Compound & Symmetry & Theory & Specific heat capacity at room temperature [J g⁻¹ K⁻¹] \\
\hline
delafossite silver gallium oxide & R$\bar{3}$m, No. 166 & r²SCAN & 0.383 \\